{"formula": "Ca3Rh3Ge8", "sg": "#12", "xc": "r2SCAN", "width of the hyperbolic region [eV]": 0.00, "average interband ε₂ between 800 and 2500 nm": 42}
{"formula": "HfTaIr6", "sg": "#123", "xc": "r2SCAN", "absorptive part of the interband relative permittivity at 0.5 eV": 29, "absorptive part of the interband relative permittivity at 0.75 eV": 25, "absorptive part of the interband relative permittivity at 1 eV": 25, "absorptive part of the interband relative permittivity at 1.25 eV": 36, "absorptive part of the interband relative permittivity at 1.5 eV": 23, "absorptive part of the interband relative permittivity at 2 eV": 19}
{"formula": "Pt3Sn(111) coating on β-NaFeO2-type MgSiN2(100)", "xc": "r2SCAN+rVV10", "interfacial spacing d [Å]": 2.25}
{"formula": "BiSc3(BO3)4", "sg": "#155", "xc": "r2SCAN", "powder d_eff [pm/V]": 3.38, "largest second-harmonic generation d coefficient for all-parallel polarisations [pm/V]": 4.90, "Miller's rule coefficient Δ [pm/V]": 0.149}
{"formula": "Cu2C3N3H3I2", "sg": "#36", "xc": "r2SCAN", "mean Cu Bader volume [Å^3]": 15.7, "mean C Bader volume [Å^3]": 7.8, "mean N Bader volume [Å^3]": 14.6, "mean H Bader volume [Å^3]": 6.3, "mean I Bader volume [Å^3]": 43.1}
{"formula": "K3PuSb2Se6", "sg": "#12", "xc": "r2SCAN+rVV10 shifted to the HSE06 gap", "index of refraction at 589 nm for light polarized perpendicular to the ab-plane": 2.69, "a-axis refractive index at 589 nm": 3.11, "refractive index for 589 nm light polarised parallel to the b-axis": 3.12}
{"formula": "SrIn2As2", "sg": "P21/m", "xc": "r2SCAN+rVV10", "theoretical energy band gap [eV]": 0.4}
{"formula": "Fe2Cr3O12", "sg": "#2", "xc": "r2SCAN+U", "theoretical minimum vertical gap between the valence and conduction bands [eV]": 2.17}
{"formula": "LaGdO3 (lanthanum gadolinium oxide)", "sg": "#62", "xc": "r2SCAN", "per-atom electron population of the occupied Gd(4f) states": 7.1, "normalized first moment of the occupied Gd 4f projected density of states about the VBM [eV]": -1.72, "per-atom electron population of the occupied O(2p) states": 4.8, "normalized first moment of the occupied O 2p projected density of states about the VBM [eV]": -1.42}
{"formula": "Tl2ZnGeSe4", "sg": "#121", "xc": "r2SCAN+rVV10", "V_zz(Tl) [×10²¹ V/m²]": -4.10, "asymmetry parameter η of the Tl EFG tensor": 0.23, "V_zz(Zn) [×10²¹ V/m²]": -1.83, "asymmetry parameter η of the Zn EFG tensor": 0.00, "abs(C_Q) for Zn [MHz]": 5.41, "highest ν_NQR(Zn) [MHz]": 1.62}
{"formula": "Mg5TeSe4", "sg": "#160", "xc": "HSE06+D3", "average volume per atom [Å^3/atom]": 20}
{"formula": "cubic antiperovskite Sr3SnO", "xc": "SOGGA11-X", "theoretical energy band gap [eV]": 1.5}
{"formula": "K3NaZr2Te6", "sg": "#12", "xc": "r2SCAN+rVV10", "bulk elastic modulus [GPa]": 29}
{"formula": "CuZn2GaS4", "sg": "I-42m", "case": "Zn on Ga's site, in the growth that favours it most", "xc": "r2SCAN with HSE06 band edges", "energy of formation for net charge 0 with the electron chemical potential at the VBM [eV]": 1.11, "energy of formation for net charge -1 with the electron chemical potential at the VBM [eV]": 1.23}
{"formula": "CsHIF7", "sg": "P-1", "xc": "r2SCAN", "effective mass of holes at an angle of 9° to [101] [m0]": 19}
{"formula": "Pr2Ti2O7", "sg": "P21", "xc": "r2SCAN shifted to the HSE06 gap", "refractive index at 589 nm at 3° to the c axis": 2.19, "refractive index at 589 nm nearly parallel to a*": 2.23, "refractive index for 589 nm light polarised parallel to the b-axis": 2.26}